Calculated properties

Calculations on electrons in the conduction band of gallium niobate (Pnc2) with r²SCAN + SOC yield a Seebeck coefficient at 900 K (doping 1e+18 per cm³) of -875 μV/K, a Seebeck coefficient at 900 K (doping 1e+19 per cm³) of -677 μV/K, a Seebeck coefficient at 900 K (doping 1e+20 per cm³) of -478 μV/K and a Seebeck coefficient at 900 K (doping 1e+21 per cm³) of -280 μV/K.